Simulation summary

crystal  symmetry  theory  result
In2SnGeGa2S6  Amm2, #38  r²SCAN  cell volume V 504.1 Å³; number of formula units Z 2
LiMg  P4/mmm  vdW-DF  cell volume V (2 atoms) 41.44 Å³; volume per atom 20.72 Å³